First-principles data

According to r2SCAN meta-GGA, B19 MoPt (at 300 kelvin) has a third- to second-order force ratio F_3/F_2 in percent at classical thermal displacements of 14, a percentage of the inverse lifetime of heat-carrying phonons due to four-phonon collisions of 10 and a 100 × κ_C/(κ_P + κ_C) of 0.00.